## LaNb(PO$_{4}$)$_{2}$(SO$_{4}$) (Cc, #9)
r2SCAN results
mean vibrational wavenumber of the La sublattice: 138 1/cm
mean vibrational wavenumber of the Nb sublattice: 263 1/cm
mean vibrational wavenumber of the P sublattice: 636 1/cm
mean vibrational wavenumber of the S sublattice: 692 1/cm
mean vibrational wavenumber of the O sublattice: 493 1/cm